## GaP channel with a Sc0.9Mg0.1O1.24N0.14 dielectric
r2SCAN with hybrid band edges results
remark: a learned potential made the glass; this method failed its lab check
conduction-band offset ΔEc (Sc0.9Mg0.1O1.24N0.14 minus GaP): 1.197 eV
valence-band offset ΔEv (barrier for holes from GaP into Sc0.9Mg0.1O1.24N0.14): 1.375 eV

## tetragonal NbRu(111)/rhombohedral KPrS2(10-14) interface
r2SCAN+rVV10 with HSE06 band edges results
remark: this method failed a lab check: a barrier's change between two metals on one substrate; 4f levels left out
n-type barrier height: 0.53 eV
p-type barrier height: 2.54 eV

## hexagonal Ru(10-10)/cubic C(111) interface, fit 3
r2SCAN+rVV10 with HSE06 band edges results
remark: this method failed a lab check: a barrier's change between two metals on one substrate
n-type barrier height: 4.23 eV
p-type barrier height: 1.08 eV

## Ni3Si/Si(001) Schottky junction, with In segregated at the interface
r2SCAN with HSE06 band edges results
remark: this method failed its lab check
n-type barrier height: 0.62 eV
p-type barrier height: 0.50 eV

## hexagonal Mg(0001)/tetragonal ZnGeP2(101) interface
r2SCAN+rVV10 with HSE06 band edges results
remark: this method failed a lab check: a barrier's change between two metals on one substrate
n-type barrier height: 1.02 eV
p-type barrier height: 0.852 eV

## tetragonal FeNi(101)/trigonal Ge2Sb2Te5(0001) interface
r2SCAN+rVV10 with HSE06 band edges results
remark: this method failed a lab check: a barrier's change between two metals on one substrate
n-type barrier height: -0.09 eV
p-type barrier height: 0.42 eV

## B2 NdZn(100)/3R-CuCrO2(1-102) interface
r2SCAN+rVV10 with HSE06 band edges results
remark: this method failed a lab check: a barrier's change between two metals on one substrate; 4f levels left out
n-type barrier height: 1.64 eV
p-type barrier height: 1.62 eV

## Os(0001)/baddeleyite-type ZrO2(111) interface
r2SCAN+rVV10 with HSE06 band edges results
n-type barrier height: 1.76 eV

## cubic YPd3(111)/hexagonal Li3As(0001) interface
r2SCAN+rVV10 with HSE06 band edges results
remark: this method failed a lab check: a barrier's change between two metals on one substrate
n-type barrier height: -0.12 eV
p-type barrier height: 1.20 eV

## monoclinic Ni3Sn4(100)/columbite-type CaNb2O6(110) interface
r2SCAN+rVV10 with HSE06 band edges results
remark: this method failed a lab check: a barrier's change between two metals on one substrate
n-type barrier height: 1.22 eV
p-type barrier height: 4.07 eV

## GaN channel with a Zr0.6Si0.4O2 dielectric
r2SCAN with hybrid band edges results
remark: a learned potential made the glass; this method failed a lab check: barrier for electrons
conduction-band offset ΔEc (Zr0.6Si0.4O2 minus GaN): 2.077 eV

## hcp Er(0001)/tetragonal SnO2(100) interface
r2SCAN+rVV10 with HSE06 band edges results
remark: this method failed a lab check: a barrier's change between two metals on one substrate; 4f levels left out
n-type barrier height: -0.73 eV
p-type barrier height: 3.58 eV

## hexagonal Tb(0001)/bixbyite-type Pr2O3(110) interface, fit 2
r2SCAN+rVV10 with HSE06 band edges results
remark: this method failed a lab check: a barrier's change between two metals on one substrate; 4f levels left out
n-type barrier height: 0.754 eV
p-type barrier height: 4.29 eV

## L12-ordered CuAu3(100)/orthorhombic Sr3Sn2O7(100) interface
r2SCAN+rVV10 with HSE06 band edges results
remark: this method failed a lab check: a barrier's change between two metals on one substrate
n-type barrier height: 1.34 eV
p-type barrier height: 2.79 eV

## Ccce AuSn4(001) on Cm AlGa3N4(010) [wurtzite (11-20)]
r2SCAN+rVV10 with HSE06 band edges results
remark: this method failed a lab check: a barrier's change between two metals on one substrate
n-type barrier height: 1.45 eV
p-type barrier height: 2.29 eV

## B in place of Si at the interface of TiSi(001) on Si(111), 1.95×10¹⁴ per cm²
r²SCAN results
remark: another sort of site lies lower; a lone dopant may differ; an idealized interface; this method failed its lab check
Schottky barrier height for electrons, φBn: 0.65 eV
p-type Schottky barrier height: 0.12 eV

## Hf3Si2/InAlAs2(001) Schottky junction
r2SCAN with HSE06 band edges results
remark: this method failed a lab check: a barrier's change between two contacts on one III–V crystal; this method failed a lab check: a barrier's change between two nitrides or other such compounds on Si or Ge
n-type barrier height: 0.28 eV
p-type barrier height: 1.08 eV

## trigonal TiSe2(0001)/orthorhombic LaYO3(110) interface
r2SCAN+rVV10 with HSE06 band edges results
remark: this method failed a lab check: a barrier's change between two metals on one substrate
n-type barrier height: 5.44 eV
p-type barrier height: 0.917 eV

## PtSi/ZnS(001) Schottky junction
r2SCAN with HSE06 band edges results
remark: this method failed a lab check: a barrier's change between two contacts on one III–V crystal; this method failed a lab check: a barrier's change between two nitrides or other such compounds on Si or Ge
n-type barrier height: 1.68 eV
p-type barrier height: 1.68 eV

## Ag(111)/ZnWO4(010) interface
r2SCAN+rVV10 with HSE06 band edges results
n-type barrier height: 0.714 eV

## TiCu/CdS(0001) Schottky junction
r2SCAN with HSE06 band edges results
remark: this method failed its lab check
n-type barrier height: -0.22 eV
p-type barrier height: 2.38 eV

## Ti(0001)/Bi2O3(−101) interface
r2SCAN+rVV10 with HSE06 band edges results
remark: the interface didn't stay intact
n-type barrier height: 1.06 eV

## Ru2Si/6H-SiC(0001) Schottky junction
r2SCAN with HSE06 band edges results
remark: this method failed its lab check
n-type barrier height: 0.99 eV
p-type barrier height: 1.92 eV

## Ru(0001) on Y2Si2O7(110) (thortveitite structure)
r2SCAN+rVV10 with HSE06 band edges results
n-type barrier height: 2.56 eV